| formula | symmetry | system | functional | remark | result |
|---|---|---|---|---|---|
| VP₂O₇ | C2/c | - | r2SCAN+U | - | E_f -2.4 eV atom⁻¹ |
| Fr₂PdF₅ | P4/mmm | - | DFT-r2SCAN | - | energy separation to the next valence band of the same spin 0.94 eV |
| C₂H₅NaO₆P₂Zn | P2₁/c | S(O), Wyckoff 4e, x = 0.43, y = 0.08, z = 0.14, equilibrated with the competing phases the compound would decompose into | r2SCAN+rVV10 with HSE06 band edges | - | E_f(q = +1, E_F = E_VBM) 0.09 eV; E_f(q = 0, E_F = E_VBM) 0.94 eV |
| Na₂AgF₄ | P2₁/c | - | DFT-r2SCAN | - | Na RMS displacement per axis at 298 K 0.129 angstrom; Ag RMS displacement per axis at 298 K 0.112 angstrom; F RMS displacement per axis at 298 K 0.132 angstrom |
| SmCuIn | P-62m | - | DFT-r2SCAN | - | wavelength of the reflectance dip 440 nm; reflectance at the dip 44 % |
| LiNbO3-type ZnTiO3 | R3c | -1.5% uniaxial strain along [0001] | DFT-r2SCAN | - | volume per atom 10 Å³/atom |
| AgAuS | P2₁/m | - | r2SCAN+SOC | The undoped crystal's own electrons and holes change the coefficient by 10 μV/K or more up to 10¹⁸ per cm³ at 600 K and up to 10¹⁹ at 900 K, and the second set's often at heavier doping and lower temperature too. Those values, of which some even have their sign reversed, hang on the gap, and on giving electrons and holes the same relaxation time. r2SCAN usually makes a gap too narrow. HSE06 gives these bands a gap of 0.75 eV | intrinsic charge-carrier density (n_i, 300 K) 3.8e+15 cm^-3; intrinsic charge-carrier density (n_i, 600 K) 4.6e+17 cm^-3; intrinsic charge-carrier density (n_i, 900 K) 3.2e+18 cm^-3 |
| SrAg(CO3)2 | C2/c | - | DFT-r2SCAN | - | electron occupation of the 4d subshell per silver atom 9.6; silver 4d band centre (filled states only, valence band top at zero) -2.43 eV; electron occupation of the 2p subshell per carbon atom 1.4; carbon 2p band centre (filled states only, valence band top at zero) -6.23 eV; electron occupation of the 2p subshell per oxygen atom 4.8; oxygen 2p band centre (filled states only, valence band top at zero) -3.43 eV |
| Zn₃(AsO₄)₂·8H₂O | C2/m | - | r2SCAN+rVV10 | - | mean Zn Bader volume 8.7 Å³; mean H Bader volume 1.6 Å³; mean As Bader volume 7.5 Å³; mean O Bader volume 14.7 Å³ |
| Im-3m Nb(110) on P41212 TeO2(101), fit 2 | - | - | r2SCAN+rVV10 | this method failed a lab check: work of separation | ideal work of separation (W_sep) 3.16 J m-2 |
| (101) Ba₂MnTaO₆ surface | I4/mmm | top layer half a plane of Mn, then BaO₂ | r2SCAN+U | - | unoccupied surface-state position below the conduction band edge 0.27 eV; isotropic surface stress f (tensile positive) -1.5 N/m |
| HgO | P3₂21 | conduction electrons | HSE06+SOC | - | Seebeck coefficient (1e+18 cm⁻³ doping, 900 K) -659 uV/K; Seebeck coefficient (1e+19 cm⁻³ doping, 900 K) -461 uV/K; Seebeck coefficient (1e+20 cm⁻³ doping, 900 K) -262 uV/K; Seebeck coefficient (1e+21 cm⁻³ doping, 900 K) -80 uV/K |